Task: estimate the r²SCAN+rVV10 shifted to the HSE06 gap result for C15H14N2O6 [P-1].
Answer: onset of direct absorption at 1 per μm 3.14 eV, calculated onset above band gap 0.12 eV, onset of direct absorption at 10 per μm 3.90 eV, direct absorption at 589 nm 0.00 per μm and efficiency of an ideal solar cell 0.5 μm thick by direct absorption 2.3 %

Q: What does r²SCAN shifted to the HSE06 gap give for Ba₂RhTaO₆ [P6₃/mmc, No. 194]?
A: The onset of direct absorption at 1 per μm is 3.85 eV, the calculated onset above band gap is 0.17 eV, the onset of direct absorption at 10 per μm is 4.40 eV, the direct absorption at 589 nm is 0.00 per μm and the efficiency of an ideal solar cell 0.5 μm thick by direct absorption is 0.2 %.

Q: What does r²SCAN shifted to the HSE06 gap give for Ac₂GeMoO₈ [I-4, No. 82]?
A: The onset of direct absorption at 1 per μm is 3.97 eV, the calculated onset above band gap is 0.06 eV, the onset of direct absorption at 10 per μm is 4.73 eV, the direct absorption at 589 nm is 0.00 per μm and the efficiency of an ideal solar cell 0.5 μm thick by direct absorption is 0.0 %.

Q: What does r²SCAN shifted to the HSE06 gap give for Sc₃Np(BO₃)₄ [C2, No. 5]?
A: The onset of direct absorption at 1 per μm is 4.02 eV, the calculated onset above band gap is 0.08 eV, the onset of direct absorption at 10 per μm is 5.71 eV, the direct absorption at 589 nm is 0.00 per μm and the efficiency of an ideal solar cell 0.5 μm thick by direct absorption is 0.0 %.

Task: estimate the r²SCAN+rVV10 shifted to the HSE06 gap result for Cs2RbCd2Br7 [I4/mmm].
Answer: onset of direct absorption at 1 per μm 3.16 eV, calculated onset above band gap 0.45 eV, onset of direct absorption at 10 per μm 4.90 eV, direct absorption at 589 nm 0.00 per μm and efficiency of an ideal solar cell 0.5 μm thick by direct absorption 2.5 %

Q: What does r²SCAN shifted to the HSE06 gap give for BaSr₄Ti₅O₁₅ [P4/mmm, No. 123]?
A: The onset of direct absorption at 1 per μm is 3.65 eV, the calculated onset above band gap is 0.36 eV, the onset of direct absorption at 10 per μm is 4.02 eV, the direct absorption at 589 nm is 0.00 per μm and the efficiency of an ideal solar cell 0.5 μm thick by direct absorption is 0.6 %.

Q: What does r²SCAN+rVV10 shifted to the HSE06 gap give for CsRb2CuO2 [Pnnm]?
A: The onset of direct absorption at 1 per μm is 3.30 eV, the calculated onset above band gap is 0.25 eV, the onset of direct absorption at 10 per μm is 4.26 eV, the direct absorption at 589 nm is 0.00 per μm and the efficiency of an ideal solar cell 0.5 μm thick by direct absorption is 2.0 %.

Q: What does r²SCAN shifted to the HSE06 gap+SOC give for Cs₃Bi(PO₄)₂ [P-3m1, No. 164]?
A: The onset of direct absorption at 1 per μm is 4.57 eV, the calculated onset above band gap is 0.26 eV, the onset of direct absorption at 10 per μm is 5.00 eV, the direct absorption at 589 nm is 0.00 per μm and the efficiency of an ideal solar cell 0.5 μm thick by direct absorption is 0.0 %.

Task: estimate the r²SCAN+rVV10 shifted to the HSE06 gap result for Rb₂Cd₂PdBr₈ [C2/m, No. 12].
Answer: onset of direct absorption at 1 per μm 2.90 eV, calculated onset above band gap 0.04 eV, onset of direct absorption at 10 per μm 3.76 eV, direct absorption at 589 nm 0.00 per μm and efficiency of an ideal solar cell 0.5 μm thick by direct absorption 4.6 %

Task: estimate the r²SCAN+U+rVV10 shifted to the HSE06 gap result for C₆H₁₈N₂O₁₀Te₂V₂ [P2₁/c, No. 14].
Answer: onset of direct absorption at 1 per μm 4.42 eV, calculated onset above band gap 0.10 eV, onset of direct absorption at 10 per μm 4.45 eV, direct absorption at 589 nm 0.00 per μm and efficiency of an ideal solar cell 0.5 μm thick by direct absorption 0.0 %

Q: What does r²SCAN+U shifted to the HSE06 gap give for Sr₂CoF₆ [P2₁/c, No. 14]?
A: The onset of direct absorption at 1 per μm is 7.58 eV, the calculated onset above band gap is 2.52 eV, the onset of direct absorption at 10 per μm is 8.98 eV, the direct absorption at 589 nm is 0.00 per μm and the efficiency of an ideal solar cell 0.5 μm thick by direct absorption is 0.0 %.

Q: What does r²SCAN+rVV10 shifted to the HSE06 gap give for C₁₀H₁₀Cl₄N₄Zn [C2/c, No. 15]?
A: The onset of direct absorption at 1 per μm is 4.81 eV, the calculated onset above band gap is 0.12 eV, the onset of direct absorption at 10 per μm is 4.99 eV, the direct absorption at 589 nm is 0.00 per μm and the efficiency of an ideal solar cell 0.5 μm thick by direct absorption is 0.0 %.

Task: estimate the r²SCAN+rVV10 shifted to the HSE06 gap result for C₁₂H₁₁N₃O₇ [P-1, No. 2].
Answer: onset of direct absorption at 1 per μm 3.43 eV, calculated onset above band gap 0.35 eV, onset of direct absorption at 10 per μm 3.73 eV, direct absorption at 589 nm 0.00 per μm and efficiency of an ideal solar cell 0.5 μm thick by direct absorption 1.7 %

Q: What does r²SCAN+U shifted to the HSE06 gap give for Pr2NiZrO6 [P21/c] (remark: 4f levels left out)?
A: The onset of direct absorption at 1 per μm is 5.33 eV, the calculated onset above band gap is 0.12 eV, the onset of direct absorption at 10 per μm is 5.45 eV, the direct absorption at 589 nm is 0.00 per μm and the efficiency of an ideal solar cell 0.5 μm thick by direct absorption is 0.0 %.

Q: What does r²SCAN+U shifted to the HSE06 gap give for Ca5Pb9MnSi9O33 [P-6]?
A: The onset of direct absorption at 1 per μm is 4.40 eV, the calculated onset above band gap is 0.89 eV, the onset of direct absorption at 10 per μm is 5.09 eV, the direct absorption at 589 nm is 0.00 per μm and the efficiency of an ideal solar cell 0.5 μm thick by direct absorption is 0.0 %.

Task: estimate the r²SCAN shifted to the HSE06 gap+SOC result for RbTlB₂Cl₈ [P-3, No. 147].
Answer: onset of direct absorption at 1 per μm 5.80 eV, calculated onset above band gap 0.15 eV, onset of direct absorption at 10 per μm 5.80 eV, direct absorption at 589 nm 0.00 per μm and efficiency of an ideal solar cell 0.5 μm thick by direct absorption 0.0 %

Task: estimate the r²SCAN+rVV10 shifted to the HSE06 gap result for C11H14N2O7S [P21].
Answer: onset of direct absorption at 1 per μm 4.91 eV, calculated onset above band gap 0.02 eV, onset of direct absorption at 10 per μm 4.94 eV, direct absorption at 589 nm 0.00 per μm and efficiency of an ideal solar cell 0.5 μm thick by direct absorption 0.0 %

Q: What does r²SCAN+rVV10 shifted to the HSE06 gap give for C₁₈H₁₄N₂O₄S [P-1, No. 2]?
A: The onset of direct absorption at 1 per μm is 3.98 eV, the calculated onset above band gap is 0.04 eV, the onset of direct absorption at 10 per μm is 4.05 eV, the direct absorption at 589 nm is 0.00 per μm and the efficiency of an ideal solar cell 0.5 μm thick by direct absorption is 0.0 %.

Task: estimate the r²SCAN shifted to the HSE06 gap result for Gd₄Si₃S₁₂ [R3c, No. 161].
Answer: onset of direct absorption at 1 per μm 3.21 eV, calculated onset above band gap 0.14 eV, onset of direct absorption at 10 per μm 3.78 eV, direct absorption at 589 nm 0.00 per μm and efficiency of an ideal solar cell 0.5 μm thick by direct absorption 2.7 %

Q: What does r²SCAN+U shifted to the HSE06 gap give for Li₄NiSi₂O₇ [P1, No. 1]?
A: The onset of direct absorption at 1 per μm is 4.78 eV, the calculated onset above band gap is 0.07 eV, the onset of direct absorption at 10 per μm is 5.73 eV, the direct absorption at 589 nm is 0.00 per μm and the efficiency of an ideal solar cell 0.5 μm thick by direct absorption is 0.0 %.

Task: estimate the r²SCAN shifted to the HSE06 gap result for Mg₂GaVN₄ [Pmn2₁, No. 31].
Answer: onset of direct absorption at 1 per μm 3.82 eV, calculated onset above band gap 0.19 eV, onset of direct absorption at 10 per μm 4.11 eV, direct absorption at 589 nm 0.00 per μm and efficiency of an ideal solar cell 0.5 μm thick by direct absorption 0.3 %

Q: What does r²SCAN+rVV10 shifted to the HSE06 gap give for C₁₆H₁₄F₂O₃S [P1, No. 1]?
A: The onset of direct absorption at 1 per μm is 4.25 eV, the calculated onset above band gap is 0.28 eV, the onset of direct absorption at 10 per μm is 4.74 eV, the direct absorption at 589 nm is 0.00 per μm and the efficiency of an ideal solar cell 0.5 μm thick by direct absorption is 0.0 %.

Q: What does r²SCAN+U shifted to the HSE06 gap give for Na₄FeIn₃O₈ [R-3m, No. 166]?
A: The onset of direct absorption at 1 per μm is 4.10 eV, the calculated onset above band gap is 0.60 eV, the onset of direct absorption at 10 per μm is 4.32 eV, the direct absorption at 589 nm is 0.00 per μm and the efficiency of an ideal solar cell 0.5 μm thick by direct absorption is 0.1 %.

Q: What does r²SCAN+rVV10 shifted to the HSE06 gap give for HoBiI₆ [C2, No. 5] (remark: 4f levels left out)?
A: The onset of direct absorption at 1 per μm is 3.68 eV, the calculated onset above band gap is 0.21 eV, the onset of direct absorption at 10 per μm is 3.75 eV, the direct absorption at 589 nm is 0.00 per μm and the efficiency of an ideal solar cell 0.5 μm thick by direct absorption is 0.6 %.